Q: What does HISS give for AlCoIrZr in F4̄3m, No. 216?
A: The softest optical mode frequency at q = 0 (negative if unstable) is 169.5 1/cm.

Task: estimate the HSE06 hybrid DFT result for At₆Rb₂Te in I4/m, No. 87.
Answer: atomic volume 48.4 Å^3/atom

Q: What does r2SCAN meta-GGA give for scheelite GeO₄Zr?
A: The proportion of the positive part of the thermal expansion coefficient α at room temperature cancelled by phonons with Grüneisen parameter γ < 0, from the r2SCAN functional is 2 %, the r2SCAN full-QHA average linear CTE at room temperature is 4.9 ppm/K, the maximum directional CTE α_max (r2SCAN, 300 K) is 7.4 ppm/K, the minimum principal CTE α_min at room temperature (r2SCAN) is 3.5 ppm/K, the coefficient of linear thermal expansion α along the lowest-expansion axis (300 K, r²SCAN) is 3.5 ppm/K and the axial CTE anisotropy Δα (max − min) at room temperature, r2SCAN is 3.85 ppm/K.

Q: What does r2SCAN meta-GGA give for C₂Ta₃Ti in P2₁/c, No. 14?
A: The density is 12.50 g cm⁻³, the cohesive energy is 7.99 eV/atom and the N(E_F) is 0.55 per eV per atom.

Q: What does an optimally tuned hybrid (PBE-based) give for As₃O₁₂Rb₃Y₂ in C2/c, No. 15?
A: The tuned short-range Hartree–Fock exchange fraction is 31.0 % and the Wannier spread Ω of the orbital used for tuning is 1.76 Å².

Q: What does r2SCAN meta-GGA give for Ga₅InMg₆ in Immm, No. 71?
A: The ε_2 at 3 eV excluding the intraband (Drude) term is 12 and the ε_2 at 5 eV excluding the intraband (Drude) term is 1.8.

Q: What does r2SCAN meta-GGA give for Fe₃Mo₂Si in P6₃/mmc, No. 194?
A: The G-modulus is 123 GPa and the Young's modulus (Y) is 311 GPa.

Task: estimate the r2SCAN+rVV10 result for GdRbS₂ in R3̄m, No. 166.
Answer: mean Gd spin moment together with the spin it induces in its surroundings 7 μ_B

Task: estimate the a dielectric-dependent hybrid + spin-orbit coupling result for the LaLu0.25In0.75O3/LaIn0.75Sc0.25O3 heterojunction, coherently strained to (001)-oriented LaIn0.75Sc0.25O3.
Answer: band offset VBM(LaIn₀.₇₅Lu₀.₂₅O₃) − VBM(LaSc₀.₂₅In₀.₇₅O₃) 0.155 eV, calculated energy gap of LaLu0.25In0.75O3 5.181 eV and calculated energy gap of LaIn0.75Sc0.25O3 5.433 eV

Q: What does HSE06 hybrid DFT give for Hg₃PbSSe₃ in P3m1, No. 156 (-1.5% isotropic strain within the (0001) plane)?
A: The lattice parameter a is 4.276 angstrom, the cell length c is 15.34 angstrom, the density is 7.368 g cm⁻³, the mean nearest-neighbour distance is 2.659 angstrom, the minimum first-shell distance around Pb is 2.869 angstrom and the largest Pb–ligand distance in the first coordination shell is 3.116 angstrom.

Task: estimate the MN15-L result for ordered Cd₀.₂₅Zn₀.₇₅Te in P4̄m2, No. 115 (-0.8% isotropic strain within the (001) plane).
Answer: calculated band gap 1.60 eV

Q: What does r2SCAN+rVV10 give for P-62m Pt2Ge(11-21) on P42/mnm TaO2(101)?
A: The interface separation energy is 2.41 J m-2, the minimum interfacial distance is 2.54 angstrom and the work function of Pt₂Ge minus that of TaO₂ is 1.92 eV.

Task: estimate the r2SCAN and HSE06 result for Gd₂GeO₅ in Pnma, No. 62.
Answer: static ε_r 14.3

Task: estimate the r2SCAN meta-GGA result for Ca3S2Se in P-3m1 (-2.4% biaxial strain in the (10-10) plane).
Answer: softest optical mode frequency at q = 0 (negative if unstable) 117.1 1/cm, average lattice thermal conductivity at room temperature 12.59 W m⁻¹ K⁻¹, κ_L perpendicular to c at room temperature 13.21 W m⁻¹ K⁻¹, c-axis κ_lat at room temperature 11.34 W m⁻¹ K⁻¹ and isotopically pure lattice thermal conductivity κ_pure at room temperature, averaged over x, y and z 13.39 W m⁻¹ K⁻¹

Task: estimate the HSE06 hybrid DFT result for AgCaF₆ in C2/m, No. 12.
Answer: size of the largest magnetic moment inside any silver atomic sphere 0.39 μ_B and size of the largest magnetic moment inside any fluorine atomic sphere 0.15 μ_B

Task: estimate the r2SCAN + spin-orbit coupling result for p-type conduction in ordered Hf₀.₈₇₅Ti₀.₁₂₅O₂ in P1, No. 1.
Answer: thermopower at room temperature for a doping level of 1e+18 cm⁻³ 624 μV/K, thermopower at room temperature for a doping level of 1e+19 cm⁻³ 427 μV/K, thermopower at room temperature for a doping level of 1e+20 cm⁻³ 242 μV/K and thermopower at room temperature for a doping level of 1e+21 cm⁻³ 111 μV/K

Q: What does r2SCAN+U give for Zn2MnO3 in Cc?
A: The G-modulus is 34.4 GPa, the Young's modulus (Y) is 95.4 GPa, the Poisson's coefficient ν is 0.39, the density is 5.26 g cm⁻³, the hydrostatic bulk modulus is 139 GPa and the universal elastic anisotropy (A_U) is 1.9.

Task: estimate the r2SCAN+rVV10 result for C₁₃H₁₁ClN₂O₇ in P1̄, No. 2.
Answer: zz component of the Cl electric-field-gradient tensor in its principal axis system -0.115 ×10²¹ V/m², asymmetry parameter η of the Cl EFG tensor 0.29, absolute value of eQV_zz/h at the chlorine nucleus 0.226 MHz and highest nuclear quadrupole resonance frequency of chlorine 0.115 MHz

Task: estimate the the study of a defect in DD-RSH-CAM (with r2SCAN's lattice and size correction) result for a missing Zn atom in Hg₂S₃Zn in Cmc2₁, No. 36.
Answer: depth of the defect donor level below the conduction band edge (DD-RSH-CAM functional) 0.64 eV, acceptor charge transition level (CTL) of the defect above E_V in DD-RSH-CAM 1.03 eV and DD-RSH-CAM energy separation between the deepest defect level and the nearer of the VBM and CBM 0.64 eV

Task: estimate the r2SCAN meta-GGA result for Co₂NiPt₈ in C2/m, No. 12.
Answer: calculated energy gap including spin-orbit interaction 0.00 eV

Task: estimate the r2SCAN meta-GGA result for Y9Sb7O24 in R3m.
Answer: total magnetic moment per atom 0.00 μ_B/atom

Task: estimate the HSE06 + spin-orbit coupling result for conduction electrons in Wadsley–Roth Nb₉O₂₅P in I4̄, No. 82.
Answer: thermopower at room temperature for a doping level of 1e+18 cm⁻³ -647 μV/K, thermopower at room temperature for a doping level of 1e+19 cm⁻³ -449 μV/K, thermopower at room temperature for a doping level of 1e+20 cm⁻³ -253 μV/K and thermopower at room temperature for a doping level of 1e+21 cm⁻³ -72 μV/K

Task: estimate the r2SCAN+U result for Co₂CuFe₃O₂₄P₆ in R3, No. 146.
Answer: distance to the convex hull 84 meV per atom and density 3.62 g cm⁻³

Q: What does r2SCAN+rVV10 give for a V₃Sn (100)/tin dioxide (100) stack?
A: The minimum interfacial distance is 1.75 angstrom and the interface dipole is -2.34 eV.

Q: What does r2SCAN meta-GGA give for O₁₃Ti₈ in P1̄, No. 2?
A: The formation energy from the elements is -3.20 eV/atom.

Q: What does r2SCAN meta-GGA give for AuLa₂O₄ in Cmce, No. 64?
A: The G-modulus is 27.3 GPa, the Young's modulus (Y) is 76.3 GPa, the Poisson's coefficient ν is 0.40, the density is 8.14 g cm⁻³, the hydrostatic bulk modulus is 117 GPa and the universal elastic anisotropy (A_U) is 6.2.

Q: What does r2SCAN+rVV10 give for Si substituting for As (site 2 of 3) in La2VRh3As4 in C222 (1 in 12)?
A: The electronic density of states near the Fermi level (within about 0.4 eV) is 0.466 states/eV per atom, the spin polarisation in the vicinity of the Fermi level is 9.35 %, the net μ_spin per cell is 6.849 μ_B and the largest on-site spin moment is 2.197 μ_B.

Task: estimate the HSE06 hybrid DFT result for ErS₈Tl₄Y₃ in R3̄m, No. 166 (remark: 4f levels left out).
Answer: calculated energy gap including spin-orbit interaction 1.87 eV

Q: What does MACE-MPA-0 (machine-learned potential) give for C₄Ta₂TiW in Cmmm, No. 65?
A: The modulus of rigidity (Hill average) is 198.1 GPa, the Hill Young's modulus E_H is 499.8 GPa, the VRH Poisson's ratio is 0.262, the polycrystalline longitudinal sound velocity is 7.026 km s⁻¹, the v_t (polycrystal) is 3.992 km s⁻¹ and the Debye characteristic temperature from elastic data is 599.3 K.

Task: estimate the r2SCAN meta-GGA result for F₆KNbRb in P3̄1c, No. 163.
Answer: 2p-projected electron count per F site in the occupied bands 5.6 and F 2p-band center vs. VBM (occupied states) -6.39 eV

Q: What does r2SCAN meta-GGA give for ordered Hf₀.₂Ti₀.₈Mn in P4/mmm, No. 123?
A: The ε_2 at 3 eV excluding the intraband (Drude) term is 16 and the ε_2 at 5 eV excluding the intraband (Drude) term is 9.7.

Q: What does r2SCAN meta-GGA give for MgNi₂Sc₂ in P4/mbm, No. 127?
A: The resistivity–mean free path product along the worst axis is 19.2 ×10⁻¹⁶ Ω m².